{"formula": "rhombohedral GeSbTe3", "sg": "R3m", "xc": "rev-vdW-DF2", "total magnetization per formula unit [μB]": 0.00}
{"formula": "triclinic FeHf(BO3)2", "sg": "P-1", "xc": "r2SCAN+U", "remark": "the magnetic order is undecided", "magnetic moment per formula unit [μB]": 0.00}
{"formula": "CaThV2O8", "sg": "I-4m2", "xc": "r²SCAN", "total magnetic moment [μB per formula unit]": 0.00}
{"formula": "rhombohedral LuZnGaO4", "sg": "R3m", "xc": "HSE", "total spin moment [μB per formula unit]": 0.00}
{"formula": "HgNb2CTe2", "sg": "P-3m1", "xc": "r²SCAN", "net moment [μB/formula unit]": 0.00}
{"formula": "tetragonal CaNi2SiP", "sg": "I4mm", "xc": "r²SCAN", "magnetic moment [μB per formula unit]": 0.00}
{"formula": "Cs2PdF7", "sg": "I4/mmm", "xc": "r²SCAN", "total spin moment per formula unit [μB]": 1.0}
{"formula": "rhombohedral B2AsP", "sg": "R3m", "xc": "r²SCAN", "total spin moment per formula unit [μB]": 0.00}
{"formula": "rhombohedral CoPtNiAl", "sg": "R3m", "xc": "v2-sregTM", "remark": "another spin order may be lower", "total magnetic moment [μB/formula unit]": 1.94}
{"formula": "Fe2MnGe", "sg": "Fm-3m", "xc": "r²SCAN", "magnetic moment per formula unit [μB]": 0.00}
{"formula": "cubic LiNi7", "sg": "Fm-3m", "xc": "r²SCAN", "total magnetic moment per formula unit [μB]": 4.47}
{"formula": "orthorhombic Tl2Cu2SiTe4", "sg": "Ibam", "xc": "r2SCAN+rVV10", "magnetic moment per formula unit [μB]": 0.00}